When Pd3Nb2Se8 in Pbam, No. 55 is calculated with r2SCAN + spin-orbit coupling, the hole-band spin splitting is 0.00 meV, the valence-band spin-splitting constant is 0.00 eV Å, the energy separation of the spin-split conduction bands is 0.00 meV and the CB spin-splitting coefficient α is 0.00 eV Å.